Q: What does PBE0 give for barium nickel tetrafluoride (BaNiF4) (Cmc2_1, orthorhombic)?
A: The formation energy is -3.29 eV/atom.